- Cr3RhP4 in Pm: r2SCAN electric field gradient V<sub>zz</sub> at Rh -1.95 ×10²¹ V/m², EFG asymmetry parameter η at the Rh site 0.00
- RbPdH3 in P63/mmc: r2SCAN electric field gradient V<sub>zz</sub> at Rb 4.86 ×10²¹ V/m², EFG asymmetry parameter η at the Rb site 0.00, size of the Rb NMR quadrupolar coupling C<sub>Q</sub> 15.7 MHz, highest ν<sub>NQR</sub>(Rb) 7.85 MHz, electric field gradient V<sub>zz</sub> at Pd -8.96 ×10²¹ V/m², EFG asymmetry parameter η at the Pd site 0.00
- intermetallic MgPd<sub>4</sub>Zn<sub>2</sub>Sn in No. 123: r2SCAN electric field gradient V<sub>zz</sub> at Mg 0.06 ×10²¹ V/m², EFG asymmetry parameter η at the Mg site 0.00, size of the Mg NMR quadrupolar coupling C<sub>Q</sub> 0.299 MHz, highest ν<sub>NQR</sub>(Mg) 0.090 MHz, electric field gradient V<sub>zz</sub> at Pd 1.41 ×10²¹ V/m², EFG asymmetry parameter η at the Pd site 0.31
- intermetallic ScMnAl<sub>5</sub> in No. 123: r2SCAN electric field gradient V<sub>zz</sub> at Sc -1.82 ×10²¹ V/m², EFG asymmetry parameter η at the Sc site 0.00, size of the Sc NMR quadrupolar coupling C<sub>Q</sub> 9.66 MHz, highest ν<sub>NQR</sub>(Sc) 2.07 MHz, electric field gradient V<sub>zz</sub> at Mn 1.05 ×10²¹ V/m², EFG asymmetry parameter η at the Mn site 0.00
- Rb<sub>2</sub>CoCrSe<sub>4</sub> (rubidium cobalt chromium selenide) in No. 70: r2SCAN+rVV10 electric field gradient V<sub>zz</sub> at Rb 1.20 ×10²¹ V/m², EFG asymmetry parameter η at the Rb site 0.61, size of the Rb NMR quadrupolar coupling C<sub>Q</sub> 3.87 MHz, highest ν<sub>NQR</sub>(Rb) 2.05 MHz, electric field gradient V<sub>zz</sub> at Co 6.32 ×10²¹ V/m², EFG asymmetry parameter η at the Co site 0.79
- Na<sub>2</sub>Hg<sub>2</sub>OsO<sub>6</sub> (sodium mercury osmium oxide) in No. 12: r2SCAN electric field gradient V<sub>zz</sub> at Na 0.98 ×10²¹ V/m², EFG asymmetry parameter η at the Na site 0.10, size of the Na NMR quadrupolar coupling C<sub>Q</sub> 2.47 MHz, highest ν<sub>NQR</sub>(Na) 1.24 MHz
- TbCo3Ga2 in P6/mmm: r2SCAN electric field gradient V<sub>zz</sub> at Ga -9.76 ×10²¹ V/m², EFG asymmetry parameter η at the Ga site 0.81, size of the Ga NMR quadrupolar coupling C<sub>Q</sub> 40.4 MHz, highest ν<sub>NQR</sub>(Ga) 22.3 MHz
- Pr3WO6Cl3 in P63/m: r2SCAN electric field gradient V<sub>zz</sub> at Cl -3.75 ×10²¹ V/m², EFG asymmetry parameter η at the Cl site 0.57, size of the Cl NMR quadrupolar coupling C<sub>Q</sub> 7.41 MHz, highest ν<sub>NQR</sub>(Cl) 3.90 MHz
- CsRbHgCl4 in P21/m: r2SCAN+rVV10 electric field gradient V<sub>zz</sub> at Cs -2.84 ×10²¹ V/m², EFG asymmetry parameter η at the Cs site 0.54, size of the Cs NMR quadrupolar coupling C<sub>Q</sub> 0.235 MHz, highest ν<sub>NQR</sub>(Cs) 0.049 MHz, electric field gradient V<sub>zz</sub> at Rb -3.71 ×10²¹ V/m², EFG asymmetry parameter η at the Rb site 0.63
- intermetallic ScCrFe in No. 12: r2SCAN electric field gradient V<sub>zz</sub> at Sc -0.96 ×10²¹ V/m², EFG asymmetry parameter η at the Sc site 0.56, size of the Sc NMR quadrupolar coupling C<sub>Q</sub> 5.12 MHz, highest ν<sub>NQR</sub>(Sc) 1.06 MHz, electric field gradient V<sub>zz</sub> at Fe 5.49 ×10²¹ V/m², EFG asymmetry parameter η at the Fe site 0.86
- Ba<sub>2</sub>Au<sub>6</sub>SnSb (barium gold tin antimonide) in No. 12: r2SCAN electric field gradient V<sub>zz</sub> at Ba 1.06 ×10²¹ V/m², size of the Ba NMR quadrupolar coupling C<sub>Q</sub> 6.02 MHz, highest ν<sub>NQR</sub>(Ba) 3.03 MHz, electric field gradient V<sub>zz</sub> at Sn -7.08 ×10²¹ V/m², EFG asymmetry parameter η at the Sn site 0.87
- intermetallic Nb<sub>2</sub>RhIr<sub>9</sub> in No. 123: r2SCAN electric field gradient V<sub>zz</sub> at Nb -1.31 ×10²¹ V/m², EFG asymmetry parameter η at the Nb site 0.00, size of the Nb NMR quadrupolar coupling C<sub>Q</sub> 10.1 MHz, highest ν<sub>NQR</sub>(Nb) 1.69 MHz
- intermetallic Pr<sub>2</sub>Co<sub>2</sub>Al in No. 71: r2SCAN electric field gradient V<sub>zz</sub> at Co -3.25 ×10²¹ V/m², EFG asymmetry parameter η at the Co site 0.61, size of the Co NMR quadrupolar coupling C<sub>Q</sub> 33.0 MHz, highest ν<sub>NQR</sub>(Co) 6.80 MHz, electric field gradient V<sub>zz</sub> at Al 2.01 ×10²¹ V/m², EFG asymmetry parameter η at the Al site 0.63
- intermetallic Y<sub>3</sub>Fe<sub>2</sub>CoNi<sub>6</sub> in No. 166: r2SCAN electric field gradient V<sub>zz</sub> at Ni 2.29 ×10²¹ V/m², EFG asymmetry parameter η at the Ni site 0.99, size of the Ni NMR quadrupolar coupling C<sub>Q</sub> 8.97 MHz, highest ν<sub>NQR</sub>(Ni) 5.17 MHz
- intermetallic Zr<sub>4</sub>MnCu in No. 124: r2SCAN electric field gradient V<sub>zz</sub> at Zr -7.06 ×10²¹ V/m², EFG asymmetry parameter η at the Zr site 0.18, size of the Zr NMR quadrupolar coupling C<sub>Q</sub> 30.0 MHz, highest ν<sub>NQR</sub>(Zr) 8.95 MHz, electric field gradient V<sub>zz</sub> at Mn -1.22 ×10²¹ V/m², EFG asymmetry parameter η at the Mn site 0.00
- TlBaBr<sub>3</sub> (thallium barium bromide) in No. 63: r2SCAN+rVV10 electric field gradient V<sub>zz</sub> at Tl -5.84 ×10²¹ V/m², EFG asymmetry parameter η at the Tl site 0.92, electric field gradient V<sub>zz</sub> at Ba 3.41 ×10²¹ V/m², EFG asymmetry parameter η at the Ba site 0.20, size of the Ba NMR quadrupolar coupling C<sub>Q</sub> 19.4 MHz, highest ν<sub>NQR</sub>(Ba) 9.78 MHz